Computed values

CsNpNbO6 (Imma) by r2SCAN => conduction-band density-of-states effective mass 1.9 m0, effective density of states in the conduction band at 300 K 6.4e+19 cm^-3, separation between the lowest conduction band and the next one of the same spin 0.02 eV, hole density-of-states effective mass 39 m0, effective valence band density of states (300 K) 6.2e+21 cm^-3, valence-band separation E_v1 − E_v2 within the VBM spin channel 0.00 eV
Ni1 Pt1 Si4 (R-3m) by PBEsol (remark: without LO-TO splitting) => highest optical phonon frequency at Γ 369 cm⁻¹
NaBr·2H2O (P2_1/c) by HSE06 => calculated E_gap 5.74 eV
Ga2 Sb1 Se4 (P4/nnc), Cl_Se, at the chemical potential limit most favorable to the defect by r2SCAN+rVV10 with HSE06 band edges => ΔH_f (E_F = E_VBM + E_g/2) 0.89 eV